Q: What does r2SCAN give for L21 UAu2In?
A: The occupation n_5s per In atom is 1.2, the occupied In 5s band center relative to the Fermi level is -5.67 eV, the occupation n_5p per In atom is 2.2 and the occupied In 5p band center relative to the Fermi level is -2.84 eV.